First-principles data

Task: estimate the PET-OMat-S (machine-learned potential) result for MgZnMo2N4 [P-3m1].
Answer: unit cell volume 80.22 Å³ and number of atoms in the cell 8

Task: estimate the r2SCAN result for ZnInGaS3Te [P1].
Answer: unit cell volume (Z = 1) 177.1 Å³

Q: What does r2SCAN give for Zn6Pd4Rh4Te [No. 99]?
A: The unit cell volume (Z = 2) is 439.8 Å³ and the volume per atom is 14.66 Å³.

Task: estimate the SevenNet-0+D3(BJ) (machine-learned potential) result for MgGeTi2O6 [No. 146] (remark: doubtful: the cell's symmetry or starting geometry may have kept it from a lower structure).
Answer: unit cell volume (hexagonal axes, Z = 3) 330.3 Å³

Q: What does PBEsol give for NiCuBa2Ge6 [No. 38]?
A: The unit cell volume is 401.2 Å³ and the number of formula units Z is 2.

Q: What does SCAN give for hexagonal close-packed ruthenium?
A: The unit cell volume (2 atoms) is 26.74 Å³ and the volume per atom is 13.37 Å³.

Task: estimate the r²SCAN+rVV10 result for cesium selenocyanate [No. 62].
Answer: unit cell volume (16 atoms) 432.2 Å³ and volume per atom 27.01 Å³

Q: What does LDA give for PbAl2SnO6 [R3]?
A: The unit cell volume (hexagonal axes, Z = 3) is 317.5 Å³.